Simulation summary

Formula; Symmetry; System; Theory; Remark; Result; lab value
SrCaZnSbAs; Cmc21; (100) surface plane, outermost layer SrCaZnSbAs, subsurface SrCaZnSbAs, from the bulk band edges; r2SCAN+rVV10; -; VBM depth below vacuum 3.63 eV; -
SrPt2SnSi; P4/nmm; -; PET-MAD-S 1.6 (machine-learned potential); -; incompressibility 106 GPa; -
Ni5Te4; I4/m; -; r2SCAN; -; "modulus of rigidity 24.5 GPa; modulus of elasticity in tension 66.0 GPa; ν 0.35; theoretical density 8.15 g cm⁻³; bulk modulus 71.7 GPa; universal elastic anisotropy index 1.0"; -
BaMg2Ga4Al; R-3m; -; r2SCAN; -; formation energy per atom -0.22 eV atom⁻¹; -
BaMgPd2Ga2; P-3m1; -; r2SCAN; -; "minimum palladium–gallium bond distance d_min 2.57 Å; minimum magnesium–palladium bond distance d_min 2.76 Å; minimum barium–gallium bond distance d_min 3.48 Å"; -
Eu4Sb2O; I4/mmm; -; r2SCAN; -; magnetic moment 4.00 Bohr magnetons per atom; -
Sr4Th3ZrN8; R-3m; -; r2SCAN; -; "E above hull 38 meV atom⁻¹; cohesive energy per atom 5.82 eV atom⁻¹; theoretical density 7.48 g cm⁻³; formation energy per atom including spin-orbit coupling -1.507 eV atom⁻¹"; -
Ag4BeF6; Cc; -; r2SCAN shifted to the HSE06 gap; -; "calculated absorption onset relative to the band gap 0.46 eV; direct absorption onset at α = 10 μm⁻¹ 3.81 eV; direct absorption coefficient at 589 nm 0.00 per μm; ideal solar cell efficiency η (thickness L = 0.5 μm, direct absorption) 7.5 %"; -
P21/c Pt5Se4(001) on top of Fm-3m Co2MnSi(110); -; -; r2SCAN+rVV10; -; "work of separation (WoS) 2.00 J m⁻²; shortest film–substrate distance 2.45 Å; work function of Pt5Se4 minus that of Co2MnSi 0.66 eV"; -
Pt6SnPb5; R32; (0001) in-plane biaxial strain of -2.25%; PBEsol; -; lowest zone-center optical phonon frequency (negative if imaginary) 51.99 cm-1; -
LuH2Br; R-3m; -; r2SCAN+rVV10; -; "E above hull 0.0 meV atom⁻¹; cohesive energy per atom 3.89 eV atom⁻¹; theoretical density 7.36 g cm⁻³"; -
Fm-3m Pt(111) on top of I-42d AgAlTe2(101); -; -; r2SCAN+rVV10; this method failed a lab check: work of separation; work of separation (WoS) 2.16 J m⁻²; -
MgS; F-43m; -; DD-r2SCANH; -; calculated bandgap 5.74 eV; -
La3Ni2RhPt6; R-3m; -; r2SCAN; -; Ni spin moment magnitude (with SOC) 0.52 Bohr magnetons; -
ErAu; Pm-3m; (110) surface plane, outermost layer ErAu, subsurface ErAu; r2SCAN; -; mean tensile surface stress (τ_11 + τ_22)/2 1.7 N/m; -
Sc6MgAg5; Immm; -; r2SCAN; -; formation energy per atom -0.22 eV atom⁻¹; -
BaSrAg2Te2F2; P4mm; K on Ba's site, in the growth that favours it most; r2SCAN with HSE06 band edges; -; "formation energy at the VBM for charge state 0 0.64 eV; formation energy at the VBM for charge state -1 0.71 eV"; -
PdP2; C2/c; (100) surface plane, outermost layer P, subsurface Pd; r2SCAN; -; workfunction 5.25 eV; -
Zr3Ir4; R-3; -; r2SCAN; -; electronic DOS at the Fermi energy 0.65 per eV per atom; -
MnCoPtGa; -; film, in (110) orientation,, ca. 8 Å thick, outermost cobalt exchanged for iron; PBEsol; -; "average distance from each atom to its closest neighbor 2.520 Å; out-of-plane distance between the outermost atoms 6.587 Å; substituent–host nearest-neighbor distance in the film 2.448 Å"; -
PbGa2GeS6; Fdd2; -; G0W0 with spin-orbit coupling; -; calculated bandgap 2.77 eV; band gap 2.64 eV (orthorhombic)
ScMg5Rh6; Cmmm; -; r2SCAN; -; electric field gradient V_zz at Sc 0.02 ×10²¹ V/m²; -
Cd(H2PO3)2·H2O; P-1; -; r2SCAN+rVV10; -; "E above hull 9 meV atom⁻¹; cohesive energy per atom 4.11 eV atom⁻¹; theoretical density 3.00 g cm⁻³"; -
AgBOF2; P21/c; -; r2SCAN; -; "Ag 4d PDOS per atom integrated over occupied states 10; centre of gravity of the occupied Ag 4d states with respect to the top of the valence band -1.05 eV; B 2p PDOS per atom integrated over occupied states 0.9; centre of gravity of the occupied B 2p states with respect to the top of the valence band -6.79 eV; O 2p PDOS per atom integrated over occupied states 5.0; centre of gravity of the occupied O 2p states with respect to the top of the valence band -4.08 eV"; -